| compound | space group | case | method | result |
|---|---|---|---|---|
| hexagonal YCo3Ni2 | P6/mmm | (10-10) slab | r2SCAN | surface energy σ 1.96 J/m² |
| Y2NiRhO6 | C2/m | - | HSE06 | theoretical band gap 1.54 eV |